Within r²SCAN, Mn7Fe2O6 in C2/m is found to have a total magnetic moment per atom of 2.15 μB per atom.

Within PBEsol+DMFT at 600 K with U = 4.7 eV, Mg3IrO6 in R3 (u: 4.7, double counting: following, bands: pbesol, kelvin: 600) is found to have a magnetic-ion PDOS normalized to the total DOS at the poorer DMFT gap edge (0 when the gap is absent or determined by a wide band) of 44 %.

A nickel-on-germanium substitution in K2GeAs2 in Ibam was studied in r2SCAN+rVV10 with HSE06 band edges, where its zero-phonon transition energy for hole capture by the q = -1 defect equals 0.97 eV, its reorganization energy for hole capture by the q = -1 defect equals 0.28 eV, its average phonon energy ⟨ħω⟩ for hole trapping at a defect of charge -1 equals 18 meV, its lower bound on the Huang–Rhys factor S for hole capture in charge state -1 equals 15.8, its classical nonradiative hole-trapping barrier (defect charge -1 before capture) equals 0.43 eV and its emission maximum assuming radiative hole capture by a center of charge -1 equals 0.69 eV.

The fluorine–antimony complex (F_O–Sb_Ge) in rutile germania in P4_2/mnm was studied in r²SCAN, where its lowest calculated energy vs. the NN pair (charge +2, separation 3.35 Å) equals -0.45 eV, its lowest calculated energy vs. the NN pair (charge +2, separation 3.45 Å) equals -0.53 eV, its lowest calculated energy vs. the NN pair (charge +2, separation 3.93 Å) equals -0.51 eV, its lowest calculated energy vs. the NN pair (charge +2, separation 4.33 Å) equals -0.42 eV and its lowest calculated energy vs. the NN pair (charge +2, separation 4.41 Å) equals -0.55 eV.

Within r²SCAN, CoPt4 in R-3m is found to have a G of 76.5 GPa, a Young's modulus of 209 GPa, a lateral contraction ratio ν of 0.36, a ρ_calc of 19.1 g/cm³, a bulk modulus under hydrostatic loading of 252 GPa and a universal elastic anisotropy (AU) of 1.6.

CaMg2Cu9 in P6_3/mmc was studied in r²SCAN, where its unscreened free-electron (Drude) plasma energy equals 5.24 eV, its lowest principal unscreened plasma frequency equals 4.51 eV, its energy of the lowest-lying plasmon equals 9.03 eV, its Q_LSP (−ε′/ε″) at 633 nm equals 1.6, its fraction of incident sunlight absorbed by an opaque specimen equals 21 % and its visible light transmittance of a 10 nm film equals 38 %.

ScRhGa5 in P4/mmm was studied in r²SCAN, where its electron-phonon coupling parameter λep equals 0.38, its share of the total EPC constant due to the three lowest-frequency phonon branches equals 24 %, its superconducting critical temperature Tc equals 0.18 K, its superconducting Tc from anisotropic theory equals 0.18 K, its critical temperature Tc estimated with McMillan's equation equals 0.21 K and its critical temperature Tc estimated with the Allen–Dynes equation equals 0.21 K.

A silicon-on-scandium substitution in a-O0.6Sc0.4 (avg. over sites) was studied in HSE (remark: this method failed its lab check; a learned potential made the glass; the carrier often lies away from the defect), where its transition level ε(0/1+) measured from the VBM equals 4.90 eV, its transition level ε(0/1+) measured down from the CBM equals 0.59 eV, its transition level ε(1-/0) measured from the VBM equals 4.60 eV and its transition level ε(1-/0) measured down from the CBM equals 0.88 eV.